* VCrNi6 in Amm2: r2SCAN mean Bader basin volume (V) 9.4 Å³, mean Bader basin volume (Cr) 10.1 Å³, mean Bader basin volume (Ni) 11.5 Å³
* half-Heusler ErAuSn in F-43m: r2SCAN electrons per atom (filled shells, Sn 5p) 3.1, band centre from the valence band top (filled shells, Sn 5p) -2.79 eV
* Mn3Zn5 in Cmmm, orthorhombic: r2SCAN (remark: the magnetic order is undecided) net magnetic moment 0.46 μB/atom
* MgTe in Cmc21, orthorhombic: r2SCAN+rVV10 shear modulus 14 GPa, Young's modulus 38 GPa
* Ga4N3P in Pm, monoclinic: HSE06 formation energy -0.33 eV/atom
* black dioptase (CuSiO3) in R-3, at 600 K: r2SCAN lattice thermal conductivity 3.5 W/(m K), isotopically pure lattice thermal conductivity 3.5 W/(m K), lattice thermal conductivity in 100 nm grains 2.6 W/(m K), lattice thermal diffusivity 1.5 mm²/s, isochoric heat capacity 2.32 MJ/(m³ K), heat capacity weighted anharmonic linewidth percent of frequency 2.6
* Ca3SbAs in Pmmn: r2SCAN+rVV10 (remark: has imaginary modes) most imaginary phonon frequency -16 cm-1, highest phonon frequency 262 cm-1, highest longitudinal phonon frequency at gamma 262 cm-1
* Pd2PtZn5 in I4/mmm, tetragonal: r2SCAN permittivity at 633 nm (ε1) -15, permittivity at 633 nm (ε2) 8.5
* IrGa4Al in I4/mcm, compare: elements: RPBE volume in RPBE 17.56 Å³ per atom, formation energy in RPBE -0.310 eV per atom
* ZrSnPt2S8 in C2/m, monoclinic, lattice fixed to that of TiSnPt2S8: PBEsol mean electron effective mass 0.34 m_e
* Y5Mg24 in I-43m, cubic: r2SCAN net magnetic moment 0.00 μB/atom
* C6H2Br2N2O in P212121, orthorhombic, under 2 GPa: rVV10 lowest optical phonon at the zone centre (negative if imaginary) 22.75 cm⁻¹
* Zr2AuIn in I4/mmm, tetragonal: r2SCAN colour CIELAB (L*) 71, colour CIELAB (a*) 2, colour CIELAB (b*) -2, colour CIELAB (C*) 3
* BiMnCr2O8 in Cmmm, orthorhombic: r2SCAN+U shear modulus 101 GPa, Young's modulus 260 GPa, Poisson ratio 0.29, density 6.52 g/cm³, hydrostatic bulk modulus 208 GPa, universal anisotropy index 2.1
* InP/In0.0625Al0.75Ga0.1875As on InP(110): HSE06 with spin–orbit coupling electron barrier from the first layer into the second 0.385 eV, hole barrier from the first layer into the second -0.206 eV, calculated first layer's gap 1.38 eV, calculated second layer's gap 1.56 eV
* AgSc(SeO4)2 in C2/m, monoclinic, mobile electrons: HSE06 with spin–orbit coupling Seebeck coefficient at 900 K (doping 1e+18 per cm³) -600 μV/K, Seebeck coefficient at 900 K (doping 1e+19 per cm³) -404 μV/K, Seebeck coefficient at 900 K (doping 1e+20 per cm³) -225 μV/K, Seebeck coefficient at 900 K (doping 1e+21 per cm³) -99 μV/K